crystal; symmetry; functional; remark; result; measured
AlMoO4 (aluminum molybdenum oxide); Cmmm, no. 65; r2SCAN+U; -; density 5.17 g/cm^3; -
NiHfTe4 (nickel hafnium telluride); P63/mmc, no. 194; r2SCAN+rVV10; -; "density 7.59 g/cm^3; energy above the convex hull of competing phases 93 meV per atom; E_coh 4.12 eV per atom; electronic density of states at the Fermi level N(EF) 0.50 per eV per atom"; -
LiAgGa; P-6m2; r²SCAN; -; "density 6.22 g/cm^3; energy above the convex hull of competing phases 48 meV per atom; E_coh 2.64 eV per atom; electronic density of states at the Fermi level N(EF) 0.34 per eV per atom"; -
BaNi2TiO6; P1; r2SCAN+U; -; "density 5.71 g/cm^3; energy above the convex hull of competing phases 50 meV per atom"; -
Ba-Pd-Ni-Al compound BaPdNiAl5; Imm2, no. 44; r²SCAN; -; "density 4.758 g/cm^3; mean distance to the closest neighbouring atom 2.544 Å; cell length a 4.121 Å; lattice constant b 7.236 Å; lattice constant c 10.24 Å; average Pd-site bond length (7 nearest neighbors) 2.545 Å"; -
aluminium arsenate; Cmcm, no. 63; r²SCAN; -; "density 4.390 g/cm^3; mean distance to the closest neighbouring atom 1.706 Å; cell length a 5.304 Å; lattice constant b 7.874 Å; lattice constant c 6.010 Å; average As-site bond length (4 nearest neighbors) 1.690 Å"; AlAsO4 (trigonal, P3121): density 3.359 g/cm³
amorphous tin gallium zinc oxide (Sn0.52Ga0.24Zn0.24O1.64); -; r2SCAN+rVV10; a learned potential made the glass; "density 6.163 g/cm^3; elastic modulus 122.949 GPa; mean cation coordination number 5.226; mean bond length ⟨d⟩ 2.022 Å; energy of formation ΔEf -1.775 eV per atom"; -
Fe-Co-B-Ta glass (34 at.% Co, 15 at.% B and 8 at.% Ta, balance Fe); -; r²SCAN; a learned potential made the glass; density 9.05 g/cm^3; -